We ran r2SCAN+rVV10 on Li-terminated LiAlO₂(101) covered by Rh(111) and found that its vertical distance across the interface is 1.89 angstrom.
We ran DFT (r2SCAN) on Bi₂OF₄ (space group C2/c) and found that its E_hull is 0.0 meV/atom, its E_coh per atom is 3.90 eV per atom, its mass density is 8.61 g/cm3 and its formation energy E_f calculated with spin–orbit coupling (SOC) is -2.182 eV per atom.